According to r²SCAN, Sm2PtGe2 (space group C2/m) (remark: 4f moments left out; the magnetic order is undecided) has a net spin moment of 0.04 μ_B/atom.